First-principles data

optPBE-vdW predicts that AlP3 [R-3m] has an E_f of -0.2 eV per atom. HSE06 predicts that lanthanum tin nitride (La5Sn3N) [C2/m, monoclinic] has a calculated band gap Eg of 0.0 eV. r2SCAN+rVV10 gives Hg3Ge4 [P-3m1] a mean atomic volume of 25 Å3/atom. r2SCAN with HSE06 band edges predicts that a N-on-O antisite defect (NO) in Ge2ON2 [Cmc21, orthorhombic] has a number of unpaired electrons in the 0 charge state of 1 and a number of unpaired electrons in the -1 charge state of 0.00. strained cells' stresses (r2SCAN) gives CaGeTe2 [R-3m, rhombohedral] (temperature: 300, bands: hse06, carriers: electrons, doping: 19) a P-wave modulus (AMSET input) of 85 GPa. r²SCAN predicts that Cu2In2SiS6 [Cc, monoclinic] has a per-atom electron population of the occupied S(3p) states of 4.7 and a S 3p-band center vs. VBM (occupied states) of -3.62 eV. HSE06, on the structure from r2SCAN, of the electrons alone, at long wavelengths predicts that Al2SnO4 [Ama2] has a birefringence Δn calculated with HSE06 of 0.089 and a refractive index from the HSE06 hybrid functional of 1.835. r²SCAN gives La10Si8O3 [P6/mmm] a percentage lattice strain Δa/a at 1% volume dilatation of 0.39 and an axial strain εc (%) at a volume strain of 1% of 0.22. r2SCAN+rVV10 shifted to the HSE06 gap predicts that RbBiSe2 [R-3m] has a calculated absorption onset relative to the band gap of 0.55 eV, an energy at which direct absorption first reaches 10 per micrometre of 2.47 eV, an absorption coefficient at 589 nm from direct transitions of 0.00 per μm and a photovoltaic efficiency limit of a 0.5 μm film from direct optical transitions of 13.2 %. r²SCAN predicts that the Hf-Zr-Ir-Pt compound Hf2ZrIr6Pt3 [C2/m, monoclinic] (biaxial ε∥ = +0.75%, (001) plane) (remark: without LO-TO splitting) has a highest Γ-point phonon frequency of 213 cm⁻¹. r²SCAN predicts that the (103) surface of FePd [P4/mmm] has an electron work function of 4.7 eV. DD-r2SCANH predicts that scandium zinc tin oxide (Sc2ZnSnO6) [R3, rhombohedral] (-1% axial strain in the [0001] direction) has a calculated band gap Eg of 5.9 eV. r2SCAN + SOC predicts that Zn2GaAsO6 [C2/c, monoclinic] has a spin splitting of the valence band of 0.00 meV, a valence-band spin-splitting strength αv of 0.00 eV Å, a spin splitting of the conduction band of 0.00 meV and a coefficient α of the linear-in-k spin splitting in the conduction band of 0.00 eV Å. r²SCAN gives the Pt-Ga-Sn compound Pt6GaSn [P4/mmm, tetragonal] a DOS at the Fermi level (SOC included) of 0.43 per eV per atom. r2SCAN + SOC gives positive charge carriers (holes) in potassium zinc arsenide (KZnAs) [P63/mmc, hexagonal] (remark: The undoped crystal's own electrons and holes change the coefficient by 10 μV/K or more up to 10¹⁸ per cm³ at 900 K, and the second set's often at heavier doping and lower temperature too. Those values hang on the gap, and on giving electrons and holes the same relaxation time. r2SCAN usually makes a gap too narrow. HSE06 gives these bands a gap of 1.15 eV) a peak τ-scaled power factor σS²/τ at 300 K of 9.4 ×10¹⁰ W/(m K² s), a peak τ-scaled power factor σS²/τ at 600 K of 30 ×10¹⁰ W/(m K² s) and a peak τ-scaled power factor σS²/τ at 900 K of 53 ×10¹⁰ W/(m K² s). r²SCAN predicts that neptunium ruthenium silicide (NpRu2Si2) [I4/mmm, tetragonal] has an interband ε2 at 0.5 eV of 64, an interband ε2 at 0.75 eV of 36, an interband ε2 at 1 eV of 21, an interband ε2 at 1.25 eV of 17, an interband ε2 at 1.5 eV of 16 and an interband ε2 at 2 eV of 18.